Computed values

## Ru-Ir compound Ru2Ir [C2/c, #15]
PET-OMat-S (machine-learned potential) results
volume of the unit cell: 168.0 Å³
number of formula units Z: 4
volume per atom: 14.00 Å³

## Li-Pt-Pd compound LiPtPd2 [Cmmm, #65]
r2SCAN+SOC results
volume of the unit cell (8 atoms): 113.7 Å³

## CsAcS2 (cesium actinium sulfide) [R-3m, #166]
r²SCAN results
volume of the unit cell (hexagonal axes): 423.4 Å³
number of atoms in the cell: 12

## K2HgBr3Cl [Cm]
PBEsol results
volume of the unit cell: 447.2 Å³
number of atoms in the cell: 14

## Ti5Ta [P-62m]
EAM (force field) results
volume of the unit cell: 106.6 Å³
number of formula units Z: 1
volume per atom: 17.77 Å³

## VRu2Si (vanadium ruthenium silicide) [P4/mmm, #123]
LDA results
volume of the unit cell (Z = 1): 49.80 Å³

## rock-salt YS
BEEF-vdW results
volume of the unit cell: 170.2 Å³
number of atoms in the cell: 8
volume per atom: 21.28 Å³

## MgPb4S5 [R-3m]
PBEsol results
volume of the unit cell (hexagonal axes, 30 atoms): 721.1 Å³
volume per atom: 24.04 Å³

## Nb5Sn [P2/m]
PET-OMat-S (machine-learned potential) results
volume of the unit cell: 112.6 Å³
number of formula units Z: 1

## LiGaSi2O6 clinopyroxene [C2/c, #15]
r2SCAN+D4 results
volume of the unit cell (Z = 4): 402.6 Å³
volume per atom: 10.06 Å³

## Er-Zr-Co compound ErZrCo2 [Amm2, #38]
PBEsol results
volume of the unit cell: 134.9 Å³
number of formula units Z: 2
volume per atom: 16.86 Å³

## ZrRhGe (zirconium rhodium germanide) [Pnma, #62]
r²SCAN results
volume of the unit cell: 200.5 Å³
number of atoms in the cell: 12